crystal & space group & system & functional & remark & result \\
\hline
wurtzite GaN & P63mc & Cr on Ga's site & r²SCAN with HSE06 band edges & - & transition level above valence band (+3/+2) 0.03 eV; transition level below conduction band (+3/+2) 3.16 eV; transition level above valence band (+2/+1) 0.29 eV; transition level below conduction band (+2/+1) 2.91 eV; transition level above valence band (+1/0) 2.37 eV; transition level below conduction band (+1/0) 0.83 eV \\
BiY3Li4Se8 & R-3m & - & r²SCAN & - & vibrational free energy (50 K) 25 meV/atom; vibrational free energy (100 K) 20 meV/atom; vibrational free energy (200 K) -2 meV/atom; vibrational free energy (298 K) -36 meV/atom; vibrational free energy (600 K) -183 meV/atom; vibrational free energy (1000 K) -438 meV/atom \\
Rb3CsC4N4 & Fmm2 & - & HSE06+BSE & - & binding energy of the lowest direct exciton 3.281 eV; energy of the lowest bright exciton 3.740 eV; refractive index at 589 nm with excitons 1.571 \\
Ga6ZnMg5 & Immm & - & r²SCAN & - & elastic constant (C44) 19.2 GPa; elastic constant (C55) 27.3 GPa; elastic constant (C66) 15.7 GPa \\
CuTaSi2 & P4/nmm & - & r²SCAN & - & electrons per atom (filled shells, Ta 5d) 4.5; band centre from the Fermi level (filled shells, Ta 5d) -3.31 eV; electrons per atom (filled shells, Cu 3d) 9.7; band centre from the Fermi level (filled shells, Cu 3d) -4.35 eV; electrons per atom (filled shells, Si 3p) 2.9; band centre from the Fermi level (filled shells, Si 3p) -4.66 eV \\
PtTe4 & R-3m & - & r²SCAN+rVV10 & - & width of the hyperbolic range of photon energy 0.00 eV; chroma C* 3; lightness L* 94; redness a* 0.00; yellowness b* 3; least plasma energy over polarisations 7.32 eV \\
RhRuSc6 & I4/mmm & - & r²SCAN & - & log moment slope with log volume -0.08; hydrostatic bulk modulus 75.9 GPa \\
CuBSeS & Cc & F on S's site & r²SCAN with HSE06 band edges & further charges may be stable & transition level above valence band (+1/-1) 1.43 eV; transition level below conduction band (+1/-1) 0.95 eV \\